Calculated properties

HISS gives Pd-site Pt (Pt_Pd) in In7 Pd3 (Im3̄m) (substituted fraction x = 1/12) an electronic density of states near the Fermi level (within about 0.4 eV) of 0.176 states/eV per atom. DFT (r2SCAN) gives H2 O14 P4 Ra1 Si1 (P1̄) a V/N of 12 Å^3/atom. DFT (r2SCAN) gives Ag4 Ga3 Sn1 Sr2 (P4̄m2) a Fermi-level DOS including spin-orbit effects of 0.41 per eV per atom. MACE-MPA-0 (machine-learned potential) gives Fe2 V3 W1 (P4/mmm) a lowest zone-center optical phonon frequency (negative if imaginary) of 104.3 cm-1.